{"formula": "LaYSb", "sg": "P4/nmm", "xc": "r²SCAN+SOC", "unit cell volume (Z = 2) [Å³]": 188.5}
{"formula": "Zr2MnZn3", "sg": "R-3m", "xc": "DFT-r2SCAN", "unit cell volume (hexagonal axes) [Å³]": 300.6, "number of atoms in the cell": 18}
{"formula": "Li2PbNpO6", "sg": "R3", "xc": "DFT-r2SCAN", "unit cell volume (hexagonal axes, 30 atoms) [Å³]": 360.3}
{"formula": "RuCo", "sg": "R-3m", "xc": "DFT-PBEsol", "remark": "not the ground state", "unit cell volume (hexagonal axes, Z = 3) [Å³]": 71.58}
{"formula": "Ba4Ti3O10", "sg": "Cmce", "xc": "PET-OMat-S (machine-learned potential)", "unit cell volume [Å³]": 978.6, "number of formula units Z": 4}
{"formula": "CdZn3Se3Te", "sg": "P3m1", "xc": "r²SCAN+rVV10", "unit cell volume [Å³]": 201.5, "number of formula units Z": 1}
{"formula": "shcherbinaite (V2O5)", "xc": "r²SCAN+D3", "unit cell volume [Å³]": 174.2, "number of formula units Z": 2}
{"formula": "LaPS4", "sg": "P21/c", "xc": "r²SCAN+rVV10", "unit cell volume [Å³]": 618.2, "number of formula units Z": 4}